Simulation summary

At the MACE-MPA-0 (machine-learned potential) level, InAl4PSb4 in No. 82 shows a formation energy of -0.21 eV per atom.